Task: estimate the r2SCAN result for ZrTh2N3 in P-3m1.
Answer: net magnetic moment per formula unit 0.00 μB

Task: estimate the r2SCAN+U+rVV10 result for VIn2MnI6 in P21/c.
Answer: magnetic moment 8.0 μB per formula unit

Task: estimate the r2SCAN+rVV10 result for PtMn3Te8 in R-3m.
Answer: magnetic moment 9.37 μB/formula unit

Task: estimate the vdW-DF-cx result for NiCoB in Fmmm (remark: other calculations of this phase find no net moment).
Answer: magnetic moment 0.61 μB per formula unit

Task: estimate the r2SCAN result for Al2In2Hf8N5 in R-3m.
Answer: net magnetic moment 0.00 μB/formula unit

Q: What does r2SCAN give for AlMg in P-6m2?
A: The net moment is 0.00 μB per formula unit.

Q: What does r2SCAN+rVV10 give for CrSeBr in Pmmn?
A: The magnetic moment is 3.0 μB per formula unit.

Q: What does r2SCAN give for CuNaK2F6 elpasolite (remark: other calculations of this phase find no net moment)?
A: The magnetic moment is 2.0 μB/formula unit.